Calculated properties

keithconnite (Pd₂₀Te₇), (112̄0) surface plane by r2SCAN meta-GGA => surface energy per unit area 0.78 J m⁻²
Si2TeS [P21/m], (012) surface by r2SCAN meta-GGA (remark: perhaps lowered by a distortion) => surface energy per unit area 0.00 J m⁻²
Pt₃OsSc₄ [Im3̄m, cubic], (211) surface plane by r2SCAN meta-GGA => surface energy per unit area 1.75 J m⁻²
GaCuGeTe₄ [I4̄, tetragonal], (211) surface plane by r²SCAN+rVV10 (remark: may be polar) => surface energy per unit area 0.54 J m⁻²